Reported measurements

[experimental] UIr2 (Fd-3m, polycrystal, MgCu2 type): Sommerfeld coefficient = 62.4 mJ/(mol K²)
[experimental] CeAl3 (approximate, low temperature limit): Sommerfeld coefficient = 1620 mJ/(mol K²)
[experimental] Sb: Sommerfeld coefficient = 0.11 mJ/(mol K²)
[experimental] Rh (Fm-3m, fcc): Sommerfeld coefficient = 4.64 mJ/(mol K²)
[experimental] URu2Si2: Sommerfeld coefficient = 65.5 mJ/(mol K²)
[experimental] CeRu2Si2 (I4/mmm, ThCr2Si2 type, low temperature): Sommerfeld coefficient = 350 mJ/(mol K²)
[experimental] Rh: Sommerfeld coefficient = 4.64 mJ/(mol K²)
[experimental] Nb2AlC (MAX phase): Sommerfeld coefficient = 6 mJ/(mol K²)
[experimental] UPt3 (approximate, normal state): Sommerfeld coefficient = 448 mJ/(mol K²)
[experimental] CeAl3 (C/T extrapolated to 0 K): Sommerfeld coefficient = 1200 mJ/(mol K²)
[experimental] K: Sommerfeld coefficient = 2.1 mJ/(mol K²)
[experimental] La (hex): Sommerfeld coefficient = 10 mJ/(mol K²)
[experimental] UCu5: Sommerfeld coefficient = 85.8 mJ/(mol K²)
[experimental] Li2Pd3B (P4332, polycrystal, normal state in 7 T): Sommerfeld coefficient = 9 mJ/(mol K²)
[experimental] ZrRu2Zn20 (Fd-3m): Sommerfeld coefficient = 13.59 mJ/(mol K²)
[experimental] Pr (approximate): Sommerfeld coefficient = 22 mJ/(mol K²)
[experimental] Cu: Sommerfeld coefficient = 0.74 mJ/(mol K²)
[experimental] YCoC: Sommerfeld coefficient = 14.01 mJ/(mol K²)
[experimental] Li2Pt1.5Pd1.5B (normal state in magnetic field): Sommerfeld coefficient = 9.72 mJ/(mol K²)
[experimental] BaRu4Sb12 (Im-3, filled skutterudite, C/T extrapolated to 0 K): Sommerfeld coefficient = 9 mJ/(mol K²)
[experimental] UIr (P21, monoclinic PdBi type): Sommerfeld coefficient = 49 mJ/(mol K²)
[experimental] UAl2: Sommerfeld coefficient = 150 mJ/(mol K²)
[experimental] NpRh3 (Pm-3m, AuCu3 type): Sommerfeld coefficient = 95.2 mJ/(mol K²)
[experimental] GeTe: Sommerfeld coefficient = 1.32 mJ/(mol K²)